| crystal | space group | method | remark | result |
|---|---|---|---|---|
| rhombohedral InGaNAs | R3m | DFT-PBEsol | - | unit cell volume (hexagonal axes, Z = 6) 454.7 Å³ |
| tetragonal Gd2AlGe2 | P4/mbm | DFT-r2SCAN | - | conventional cell volume (Z = 2) 215.8 Å³ |
| tetragonal LaAgMg3In2 | P-4m2 | DFT-r2SCAN | - | cell volume (Z = 1) 175.6 Å³ |
| hexagonal Y4P2S3 | P-6m2 | MACE-MPA-0 (machine-learned potential) | - | unit cell volume 225.0 Å³; number of formula units Z 1 |
| hexagonal CaEu2H6 | P-6 | DFT-r2SCAN | - | conventional cell volume 115.1 Å³; number of formula units Z 1; volume per atom 12.79 Å³ |
| tetragonal HgMoIr2 | P4/mmm | DFT-r2SCAN | - | cell volume 63.71 Å³; number of atoms in the cell 4 |
| tetragonal Ba2PNbO6 | P4/mmm | MACE-MPA-0 (machine-learned potential) | doubtful: it relaxed to a cell whose proportions differ from the given one's by over 8% | unit cell volume 148.5 Å³; number of atoms in the cell 10; volume per atom 14.85 Å³ |
| hexagonal RhCu2 | P-62m | r²SCAN+rVV10 | - | unit cell volume 112.9 Å³; number of atoms in the cell 9; volume per atom 12.54 Å³ |
| orthorhombic AuF2 | Cmce | vdW-DF2 | - | unit cell volume 191.6 Å³; number of atoms in the cell 12; volume per atom 15.96 Å³ |
| orthorhombic TiMo2Si6 | C222 | BEEF-vdW | - | volume of the conventional unit cell 246.0 Å³; number of atoms in the cell 18 |
| Pb2SeS | P4/mmm | DFT (LDA) | - | unit cell volume 104.9 Å³; number of formula units Z 1 |
| CaTb4Si3O13 | P63 | DFT-r2SCAN | - | volume of the conventional unit cell (Z = 2) 517.0 Å³ |
| delafossite YCuO2 | R-3m | DFT-r2SCAN | - | unit cell volume (hexagonal axes) 183.7 Å³; number of atoms in the cell 12; volume per atom 15.31 Å³ |
| SiGeO4 | Cm | HISS | - | unit cell volume 405.5 Å³; number of atoms in the cell 24; volume per atom 16.89 Å³ |
| orthorhombic BaCd2S3 | Immm | PET-OMat-S (machine-learned potential) | - | unit cell volume 301.9 Å³; number of atoms in the cell 12 |
| Li2AgAuP4 | P1 | vdW-DF2 | - | cell volume V (Z = 1) 160.3 Å³; volume per atom 20.04 Å³ |
| ZnV2Ga4 | I4/mmm | DFT-HSE06 | - | cell volume (Z = 2) 215.8 Å³ |
| trigonal ZrTa3Nb4N8 | P3m1 | DFT-PBE | - | unit cell volume (Z = 1) 174.1 Å³ |
| orthorhombic WMo6 | Fmmm | PET-OMat-S (machine-learned potential) | - | volume of the unit cell (28 atoms) 443.7 Å³ |
| Tl2Na3Ag3Se4 | Cm | DFT-PBE | - | unit cell volume 671.8 Å³; number of formula units Z 2 |
| B20 PdAl | - | EAM (force field) | - | unit cell volume (Z = 4) 128.7 Å³ |
| tetragonal SnTe2 | I4/mcm | DFT (LDA) | - | unit-cell volume (12 atoms) 365.1 Å³; volume per atom 30.42 Å³ |
| orthorhombic Y2Mn2FeCoGe4 | C222 | MACE-MPA-0 (machine-learned potential) | - | unit cell volume 332.6 Å³; number of formula units Z 2 |
| cubic B4SbAs3 | P-43m | DFT-PBEsol | - | conventional cell volume 119.0 Å³; number of atoms in the cell 8 |
| orthorhombic Hf6Fe5Zn | Immm | DFT-r2SCAN | - | conventional cell volume 381.8 Å³; number of atoms in the cell 24 |
| AlHg | P-6m2 | DFT-PBEsol | - | unit cell volume 40.12 Å³; number of atoms in the cell 2 |
| tetragonal La2ThMnO | P4/mmm | DFT-r2SCAN | - | cell volume V (5 atoms) 127.0 Å³ |
| tetragonal W3B2 | I41/amd | DFT-r2SCAN | - | volume of the conventional unit cell 229.6 Å³; number of formula units Z 4 |
| rhombohedral MgZn5O6 | R3 | DFT-PBE | - | unit-cell volume (hexagonal axes, 36 atoms) 442.8 Å³ |
| rhombohedral In2PI | R3m | MACE-MPA-0+D3(BJ) (machine-learned potential) | - | unit-cell volume (hexagonal axes) 396.3 Å³; number of atoms in the cell 12 |
| monoclinic Cu4SnGeS6 | Cm | N12 | - | unit cell volume 451.8 Å³; number of formula units Z 2 |
| trigonal Li3CuAg2At6 | P31m | DFT-HSE06 | - | volume of the unit cell 436.3 Å³; number of atoms in the cell 12; volume per atom 36.35 Å³ |